Q: What does r2SCAN give for GaO2Pt [R-3m]?
A: The formation enthalpy is -1.40 eV atom⁻¹.